Calculated properties

compound  space group  functional  HSE06 band gap including spin-orbit coupling [eV]  HSE06 spin-splitting energy ΔE at the VBM [meV]  HSE06 spin splitting at the conduction band minimum [meV]  valley splitting at the valence band maximum (HSE06) [meV]  offset of the smallest direct gap above the band gap from the HSE06 hybrid functional with spin-orbit interaction [eV]
TlHS  Cmc2₁  HSE06 with spin-orbit coupling  1.59  20  59  20  0.66